compound	symmetry	functional	result
orthorhombic Al1 Fe2 Hf2	Cmmm	r²SCAN	d ln μ/d ln V of the magnetic moment μ 1.18
Cr3Nb5Se20	Pm	r2SCAN+rVV10	d ln μ/d ln V of the magnetic moment μ 0.24; hydrostatic bulk modulus 36.3 GPa